Computed values

Compound  Symmetry  Method  Ratio of the lowest phonon gap's upper edge to its lower (1 if there is no gap) by a learned potential  Zero-point energy by a learned potential [meV per atom]  Vibrational entropy at 298 K by a learned potential [J/(mol K)]
Hf(CO<sub>3</sub>)<sub>2</sub> (hafnium(IV) carbonate)  Pa-3, #205  PET-MAD, harmonic, on a structure that the potential relaxed and DFT didn't  1.1  105.4  167.4
AuGeNbO<sub>5</sub>  P3, #143  PET-MAD, harmonic, on a structure that the potential relaxed and DFT didn't  1.01  66.5  160.0